Computed values

Calculations on Mo4S3SeTe4 (space group No. 156) with r2SCAN+rVV10 yield a unit cell volume of 262.4 Å³ and a number of formula units Z of 1.
Calculations on BaAgSeF (space group No. 129) with HSE06 yield a cell volume (Z = 2) of 181.1 Å³.
With PBEsol, we obtain for Ta3NbPt12 intermetallic (space group No. 42) a unit cell volume (64 atoms) of 983.7 Å³ and a volume per atom of 15.37 Å³.
Calculations on the scandium hafnium titanium nitride ScHf4Ti4N11 (space group No. 2) with r2SCAN yield a unit-cell volume (20 atoms) of 229.0 Å³ and a volume per atom of 11.45 Å³.
Calculations on BaSnAs2O6 (space group No. 166) with PBEsol yield a unit-cell volume (hexagonal axes, 30 atoms) of 451.8 Å³.
With r2SCAN+rVV10, we obtain for Y2SnSe5 (space group Pbam) a cell volume V (16 atoms) of 380.6 Å³ and a volume per atom of 23.79 Å³.
With r2SCAN, we obtain for the barium strontium copper oxide Ba3SrCuO5 (space group No. 44) a unit cell volume (20 atoms) of 360.0 Å³.
Calculations on Mg4AuIn2 intermetallic (space group No. 139) with r2SCAN yield a volume of the conventional unit cell of 310.4 Å³ and a number of atoms in the cell of 14.
With r2SCAN, we obtain for bcc Fe (space group Im-3m) a unit cell volume (2 atoms) of 23.40 Å³.
Calculations on Mg2VO3 (space group Immm) with r2SCAN+U yield a conventional cell volume of 114.8 Å³ and a number of atoms in the cell of 12.
With r2SCAN, we obtain for Pd5AuCu8 intermetallic (space group No. 38) a cell volume V (28 atoms) of 369.0 Å³ and a volume per atom of 13.18 Å³.
With r2SCAN+U, we obtain for NaLa2FeO6 (space group R-3) a volume of the unit cell (hexagonal axes, 30 atoms) of 369.6 Å³ and a volume per atom of 12.32 Å³.